DFT results

- tetragonal LaMn₄Sn₆ in I4̄2m: DFT-r2SCAN per-atom electron population of the occupied Sn(5s) states 1.5, centroid of the occupied Sn 5s PDOS (EF = 0) -7.55 eV, per-atom electron population of the occupied Sn(5p) states 2.8, centroid of the occupied Sn 5p PDOS (EF = 0) -3.09 eV
- triclinic C₂₀H₂₂Br₂I₂N₈O₄S₂ in P1̄: r2SCAN+rVV10 per-atom electron population of the occupied Br(4p) states 5.6, VBM-referenced center of mass of the occupied Br 4p partial DOS -1.05 eV
- orthorhombic Ba₂AgSe₃ in Cmcm: r2SCAN+rVV10 per-atom electron population of the occupied Ag(4d) states 9.8, centroid of the occupied Ag 4d PDOS (EF = 0) -3.90 eV, per-atom electron population of the occupied Ba(5p) states 6.0, centroid of the occupied Ba 5p PDOS (EF = 0) -12.26 eV, per-atom electron population of the occupied Se(4p) states 5.1, centroid of the occupied Se 4p PDOS (EF = 0) -1.46 eV
- V2RuRh in Amm2: DFT-r2SCAN per-atom electron population of the occupied V(3d) states 3.8, centroid of the occupied V 3d PDOS (EF = 0) -2.15 eV, per-atom electron population of the occupied Ru(4d) states 7.3, centroid of the occupied Ru 4d PDOS (EF = 0) -2.88 eV, per-atom electron population of the occupied Rh(4d) states 8.2, centroid of the occupied Rh 4d PDOS (EF = 0) -3.43 eV
- Cs3Ag2CaCl9 in P-3m1: r2SCAN+rVV10 per-atom electron population of the occupied Cs(5p) states 6.0, centroid of the occupied Cs 5p PDOS (EF = 0) -6.74 eV, per-atom electron population of the occupied Ag(4d) states 9.5, centroid of the occupied Ag 4d PDOS (EF = 0) -3.50 eV, per-atom electron population of the occupied Cl(3p) states 5.6, centroid of the occupied Cl 3p PDOS (EF = 0) -2.17 eV
- tetragonal Ba₃Y₂O₆ in I4/mmm: DFT-r2SCAN per-atom electron population of the occupied Ba(5p) states 5.9, VBM-referenced center of mass of the occupied Ba 5p partial DOS -11.08 eV, per-atom electron population of the occupied Y(4d) states 1.4, VBM-referenced center of mass of the occupied Y 4d partial DOS -1.81 eV, per-atom electron population of the occupied O(2p) states 5.2, VBM-referenced center of mass of the occupied O 2p partial DOS -1.27 eV
- BaCeSn2S6 in Pmc21: DFT-r2SCAN per-atom electron population of the occupied Ba(5p) states 6.0, centroid of the occupied Ba 5p PDOS (EF = 0) -13.34 eV, per-atom electron population of the occupied Ce(5d) states 1.8, per-atom electron population of the occupied Ce(4f) states 1.2, centroid of the occupied Ce 4f PDOS (EF = 0) -0.45 eV, per-atom electron population of the occupied Sn(5s) states 1.4
- trigonal BiFeSbO₆ in P312: r2SCAN+U per-atom electron population of the occupied Sb(5s) states 0.7, centroid of the occupied Sb 5s PDOS (EF = 0) -8.22 eV, per-atom electron population of the occupied Sb(5p) states 1.0, centroid of the occupied Sb 5p PDOS (EF = 0) -4.97 eV, per-atom electron population of the occupied O(2p) states 5.0, centroid of the occupied O 2p PDOS (EF = 0) -3.01 eV
- monoclinic Nb₄OTe₉I₄ in C2/c: r2SCAN+rVV10 per-atom electron population of the occupied Te(5p) states 3.9, VBM-referenced center of mass of the occupied Te 5p partial DOS -3.12 eV, per-atom electron population of the occupied I(5p) states 5.3, VBM-referenced center of mass of the occupied I 5p partial DOS -2.60 eV
- C14H18BrNOS in P21: r2SCAN+rVV10 per-atom electron population of the occupied C(2p) states 2.9, VBM-referenced center of mass of the occupied C 2p partial DOS -4.56 eV, per-atom electron population of the occupied H(1s) states 0.7, VBM-referenced center of mass of the occupied H 1s partial DOS -5.23 eV, per-atom electron population of the occupied O(2p) states 4.7, VBM-referenced center of mass of the occupied O 2p partial DOS -3.25 eV
- monoclinic Y₂Cu₂Ga in C2/c: DFT-r2SCAN per-atom electron population of the occupied Ga(4p) states 2.8, centroid of the occupied Ga 4p PDOS (EF = 0) -2.30 eV
- tetragonal Pb₅Al₃F₁₉ in I4cm: DFT-r2SCAN per-atom electron population of the occupied Pb(6s) states 1.9, VBM-referenced center of mass of the occupied Pb 6s partial DOS -4.15 eV, per-atom electron population of the occupied Pb(6p) states 0.6, VBM-referenced center of mass of the occupied Pb 6p partial DOS -3.33 eV, per-atom electron population of the occupied Al(3p) states 0.5, VBM-referenced center of mass of the occupied Al 3p partial DOS -4.25 eV
- monoclinic SrNi₂F₈ in C2: r2SCAN+U per-atom electron population of the occupied Ni(3d) states 7.9, VBM-referenced center of mass of the occupied Ni 3d partial DOS -3.22 eV, per-atom electron population of the occupied F(2p) states 5.6, VBM-referenced center of mass of the occupied F 2p partial DOS -2.71 eV
- orthorhombic EuNi₅P₃ in Cmcm: DFT-r2SCAN per-atom electron population of the occupied Eu(5d) states 2.0, per-atom electron population of the occupied Eu(4f) states 6.8, centroid of the occupied Eu 4f PDOS (EF = 0) -0.42 eV, per-atom electron population of the occupied Ni(3d) states 8.8, centroid of the occupied Ni 3d PDOS (EF = 0) -2.49 eV, per-atom electron population of the occupied P(3p) states 3.8
- ScTaFe2 in Fm-3m: DFT-r2SCAN per-atom electron population of the occupied Sc(3d) states 2.0, centroid of the occupied Sc 3d PDOS (EF = 0) -2.14 eV, per-atom electron population of the occupied Ta(5d) states 4.1, centroid of the occupied Ta 5d PDOS (EF = 0) -2.36 eV, per-atom electron population of the occupied Fe(3d) states 6.9, centroid of the occupied Fe 3d PDOS (EF = 0) -1.64 eV
- tetragonal Ni₆Zn₂CN in P4/mmm: DFT-r2SCAN per-atom electron population of the occupied Ni(3d) states 8.8, centroid of the occupied Ni 3d PDOS (EF = 0) -2.00 eV, per-atom electron population of the occupied Zn(3d) states 10, centroid of the occupied Zn 3d PDOS (EF = 0) -7.30 eV, per-atom electron population of the occupied C(2p) states 3.6, centroid of the occupied C 2p PDOS (EF = 0) -5.86 eV
- SbP4O12 in P21: DFT-r2SCAN per-atom electron population of the occupied O(2p) states 4.8, VBM-referenced center of mass of the occupied O 2p partial DOS -4.49 eV
- orthorhombic Sr₃Al₂Ge₃ in Cmcm: DFT-r2SCAN per-atom electron population of the occupied Al(3p) states 2.1, centroid of the occupied Al 3p PDOS (EF = 0) -3.88 eV, per-atom electron population of the occupied Ge(4s) states 1.5, centroid of the occupied Ge 4s PDOS (EF = 0) -8.26 eV, per-atom electron population of the occupied Ge(4p) states 3.6, centroid of the occupied Ge 4p PDOS (EF = 0) -2.25 eV
- cubic Sc₁₂Ni₆Ga in Im3̄: DFT-r2SCAN per-atom electron population of the occupied Sc(3d) states 1.9, centroid of the occupied Sc 3d PDOS (EF = 0) -1.50 eV, per-atom electron population of the occupied Ni(3d) states 8.9, centroid of the occupied Ni 3d PDOS (EF = 0) -2.26 eV, per-atom electron population of the occupied Ga(4s) states 1.3, centroid of the occupied Ga 4s PDOS (EF = 0) -6.21 eV
- tetragonal CoIn₂Se₄ in I4̄: r2SCAN+rVV10 per-atom electron population of the occupied Co(3d) states 7.4, VBM-referenced center of mass of the occupied Co 3d partial DOS -2.23 eV, per-atom electron population of the occupied In(5s) states 1.0, VBM-referenced center of mass of the occupied In 5s partial DOS -5.94 eV, per-atom electron population of the occupied In(5p) states 1.6, per-atom electron population of the occupied Se(4p) states 4.6
- tetragonal SrFeIrP₂ in I4̄m2: DFT-r2SCAN per-atom electron population of the occupied Fe(3d) states 6.9, centroid of the occupied Fe 3d PDOS (EF = 0) -2.58 eV, per-atom electron population of the occupied Ir(5d) states 8.1, centroid of the occupied Ir 5d PDOS (EF = 0) -4.06 eV, per-atom electron population of the occupied P(3p) states 3.9, centroid of the occupied P 3p PDOS (EF = 0) -4.66 eV
- tetragonal Zr₄Fe₃Al₁₆ in P4/mmm: DFT-r2SCAN per-atom electron population of the occupied Zr(4d) states 3.4, centroid of the occupied Zr 4d PDOS (EF = 0) -2.65 eV, per-atom electron population of the occupied Fe(3d) states 7.2, centroid of the occupied Fe 3d PDOS (EF = 0) -1.84 eV, per-atom electron population of the occupied Al(3p) states 2.1, centroid of the occupied Al 3p PDOS (EF = 0) -3.74 eV
- tetragonal ScCoRh₂B in P4/mmm: DFT-r2SCAN per-atom electron population of the occupied B(2p) states 2.6, centroid of the occupied B 2p PDOS (EF = 0) -4.79 eV
- hexagonal La₃N₂Br in P6₃/mmc: DFT-r2SCAN per-atom electron population of the occupied La(5d) states 1.7, centroid of the occupied La 5d PDOS (EF = 0) -2.65 eV, per-atom electron population of the occupied La(4f) states 0.2, centroid of the occupied La 4f PDOS (EF = 0) -2.74 eV, per-atom electron population of the occupied N(2p) states 3.9, centroid of the occupied N 2p PDOS (EF = 0) -3.30 eV
- hexagonal LaCo₃Ge₂ in P6₃/mmc: DFT-r2SCAN per-atom electron population of the occupied La(5d) states 2.3, centroid of the occupied La 5d PDOS (EF = 0) -2.54 eV, per-atom electron population of the occupied La(4f) states 0.2, centroid of the occupied La 4f PDOS (EF = 0) -1.72 eV, per-atom electron population of the occupied Co(3d) states 7.8, centroid of the occupied Co 3d PDOS (EF = 0) -2.68 eV
- monoclinic Ta₂Nb₄Ga₃C₃ in C2/c: DFT-r2SCAN per-atom electron population of the occupied Ga(4p) states 2.2, centroid of the occupied Ga 4p PDOS (EF = 0) -3.17 eV, per-atom electron population of the occupied C(2p) states 3.2, centroid of the occupied C 2p PDOS (EF = 0) -4.96 eV
- tetragonal CsRbGeBr₄ in I4mm: r2SCAN+rVV10 per-atom electron population of the occupied Ge(4p) states 1.7, per-atom electron population of the occupied Br(4p) states 5.5, VBM-referenced center of mass of the occupied Br 4p partial DOS -2.87 eV
- monoclinic Mn₂Pd₂PtAu₂ in C2/m: DFT-r2SCAN per-atom electron population of the occupied Au(5d) states 9.7, centroid of the occupied Au 5d PDOS (EF = 0) -4.67 eV
- Ca5ScZn6 in Cmmm: DFT-r2SCAN per-atom electron population of the occupied Sc(3d) states 2.3, centroid of the occupied Sc 3d PDOS (EF = 0) -1.28 eV, per-atom electron population of the occupied Zn(3d) states 10, centroid of the occupied Zn 3d PDOS (EF = 0) -7.18 eV
- AgInGa in F-43m: DFT-r2SCAN per-atom electron population of the occupied Ag(4d) states 9.7, centroid of the occupied Ag 4d PDOS (EF = 0) -5.65 eV, per-atom electron population of the occupied In(5s) states 1.2, centroid of the occupied In 5s PDOS (EF = 0) -5.42 eV, per-atom electron population of the occupied In(5p) states 1.9, centroid of the occupied In 5p PDOS (EF = 0) -3.45 eV
- Heusler TmAu₂In: DFT-r2SCAN per-atom electron population of the occupied Tm(5d) states 2.3, centroid of the occupied Tm 5d PDOS (EF = 0) -3.13 eV, per-atom electron population of the occupied Au(5d) states 9.6, centroid of the occupied Au 5d PDOS (EF = 0) -4.99 eV, per-atom electron population of the occupied In(5s) states 1.2, centroid of the occupied In 5s PDOS (EF = 0) -6.10 eV
- tetragonal Y₂TaPt₄Si₃ in P4̄m2: DFT-r2SCAN per-atom electron population of the occupied Y(4d) states 2.1, centroid of the occupied Y 4d PDOS (EF = 0) -2.72 eV, per-atom electron population of the occupied Ta(5d) states 4.0, centroid of the occupied Ta 5d PDOS (EF = 0) -2.99 eV, per-atom electron population of the occupied Pt(5d) states 8.9, centroid of the occupied Pt 5d PDOS (EF = 0) -4.51 eV